According to DFT (r2SCAN), Ba4SrSn3O12 (Im-3m, cubic) has a logarithmic volume derivative of the magnetic moment of 0.25 and a bulk modulus −V(∂P/∂V) of 116 GPa.
At the DFT (r2SCAN) level, Sc2Co2Sn2C (C2/m, monoclinic) shows a logarithmic volume derivative of the magnetic moment of 4.98 and a bulk modulus −V(∂P/∂V) of 96.9 GPa.
At the DFT (r2SCAN) level, La4Al3Sn (Pmm2, orthorhombic) shows a logarithmic volume derivative of the magnetic moment of -0.14 and a bulk modulus −V(∂P/∂V) of 50.1 GPa.
According to DFT (r2SCAN), CaMg3Ni8 (R3m, rhombohedral) has a logarithmic volume derivative of the magnetic moment of 2.78 and a bulk modulus −V(∂P/∂V) of 124 GPa.
According to DFT (r2SCAN), Ba5Ga2Sb (I4/mcm, tetragonal) has a logarithmic volume derivative of the magnetic moment of 0.58 and a bulk modulus −V(∂P/∂V) of 23.0 GPa.
According to DFT (r2SCAN), Y6AgIn (I4/mmm, tetragonal) has a logarithmic volume derivative of the magnetic moment of 0.05 and a bulk modulus −V(∂P/∂V) of 50.8 GPa.
According to DFT (r2SCAN), Ca4NiZn (C2/c, monoclinic) has a logarithmic volume derivative of the magnetic moment of 3.64 and a bulk modulus −V(∂P/∂V) of 25.2 GPa.
According to DFT (r2SCAN), YTi5 (P-62m, hexagonal) has a logarithmic volume derivative of the magnetic moment of 7.33 and a bulk modulus −V(∂P/∂V) of 75.0 GPa.
At the DFT (r2SCAN) level, SrNi2Cu (R-3m, rhombohedral) shows a logarithmic volume derivative of the magnetic moment of 7.48 and a bulk modulus −V(∂P/∂V) of 71.8 GPa.
According to DFT (r2SCAN), V2Fe2Co2GeSi (P-4m2) has a logarithmic volume derivative of the magnetic moment of 2.10 and a bulk modulus −V(∂P/∂V) of 229 GPa.
At the DFT (r2SCAN) level, CrNi15Zn4 (P4/mmm, tetragonal) shows a logarithmic volume derivative of the magnetic moment of 1.41 and a bulk modulus −V(∂P/∂V) of 193 GPa.
At the DFT (r2SCAN) level, MnAu5 (Cmmm, orthorhombic) shows a logarithmic volume derivative of the magnetic moment of 0.24 and a bulk modulus −V(∂P/∂V) of 142 GPa.
According to DFT (r2SCAN), TaV2Al4 (I4/mmm, tetragonal) has a logarithmic volume derivative of the magnetic moment of 2.06 and a bulk modulus −V(∂P/∂V) of 137 GPa.
At the r²SCAN+U level, Sr2CrTiO6 (C2/m, monoclinic) shows a logarithmic volume derivative of the magnetic moment of 0.55 and a bulk modulus −V(∂P/∂V) of 188 GPa.
At the DFT (r2SCAN) level, Ta4Mn5Al (P4/mmm, tetragonal) shows a logarithmic volume derivative of the magnetic moment of 1.08 and a bulk modulus −V(∂P/∂V) of 186 GPa.
At the DFT (r2SCAN) level, Sc2Zr (C2/m, monoclinic) shows a logarithmic volume derivative of the magnetic moment of 0.10 and a bulk modulus −V(∂P/∂V) of 67.7 GPa.